r2SCAN+rVV10 gives Nb3AtBr7 (P3m1, trigonal) a basal-plane hole effective mass of 7.5 m0 and a mh* (∥ c) of 15 m0.

r2SCAN+rVV10 predicts that Pnnm CuSe2(010) on P63/mmc K3Sb(10-11) (remark: this method failed a lab check: work of separation) has a work of separation of 0.860 J m-2.